Calculated properties

Fe₃B [Pnma], biaxially strained by +1% in the (010) plane by DFT (r2SCAN) => density of electronic states g(E) within roughly 0.4 eV on either side of the Fermi level 0.486 states/eV per atom, spin polarization near E_F -40.59 %, largest local magnetic moment (spin contribution) 2.775 Bohr magnetons
alpha-LaB₃O₆, Laᵢ, under the most favorable growth conditions for the defect by r2SCAN with HSE06 band edges => energy of formation for net charge +3 with the electron chemical potential at the VBM -5.28 eV, energy of formation for net charge +2 with the electron chemical potential at the VBM -1.05 eV, energy of formation for net charge 0 with the electron chemical potential at the VBM 8.15 eV, energy of formation for net charge -1 with the electron chemical potential at the VBM 14.10 eV
monoclinic ZrO₂ [P2₁/c], nearest-neighbor C_O–Hf_Zr pair by hybrid DFT (HSE06) (remark: shallow levels aren't counted) => lowest stable charge state -2 e
CsAtF [I4/mmm] by r2SCAN+rVV10 => average volume of cesium atoms by Bader partitioning 36.2 Å^3, average volume of astatine atoms by Bader partitioning 48.4 Å^3, average volume of fluorine atoms by Bader partitioning 17.2 Å^3
Sc₂Ta₂C₃ [C2/m] by DFT (r2SCAN) => formation energy -0.7 eV per atom
CoTi2S4 [C2/m], (001) surface, ending in S over Ti by DFT (r2SCAN) => magnetic moment within the atomic spheres of the uppermost Co atoms 1.79 Bohr magnetons
Sr4Zr3TiO12 [P-1], Zr on Ti's site, in the growth that favours it most by r2SCAN with HSE06 band edges (remark: further charges may be stable; Its formation energy is below zero at every Fermi level, so either the crystal takes up this defect in bulk, or a competing phase that would limit it isn't listed) => defect formation energy at mid-gap -0.26 eV
Fr₂CaH₄ [I4/mmm] by DFT (r2SCAN) => 1D u_rms(Fr) at 298 K 0.155 angstrom, 1D u_rms(Ca) at 298 K 0.124 angstrom, 1D u_rms(H) at 298 K 0.203 angstrom